EuBN2 (R-3c) was studied in r2SCAN, where its magnetisation equals 1.47 T and its spin polarisation at Fermi level equals 100 %.

Within r2SCAN, NiCuAu<sub>4</sub> (C2/m) is found to have a magnetisation of 0.073 T and a spin polarisation at Fermi level of -23 %.

Within r2SCAN, MgZr<sub>4</sub> (I4/m) is found to have a magnetisation of 0.036 T and a spin polarisation at Fermi level of 24 %.

Within r2SCAN, Sr2EuCu2GaO7 (Ima2) is found to have a magnetisation of 0.41 T.

Within r2SCAN, K4CdPu3O12 (Im-3m) is found to have a magnetisation of 0.23 T.

Within r2SCAN, Ti<sub>4</sub>AuC<sub>2</sub>S (P-6m2) is found to have a magnetisation of 0.045 T and a spin polarisation at Fermi level of -28 %.

TaCo<sub>9</sub>Al<sub>2</sub> (P4/mmm) was studied in r2SCAN, where its magnetisation equals 1.13 T and its spin polarisation at Fermi level equals -22 %.

GdCoGa<sub>2</sub> (Cmmm) was studied in r2SCAN, where its magnetisation equals 0.00 T and its size of the spin polarisation at Fermi level equals 0.00 %.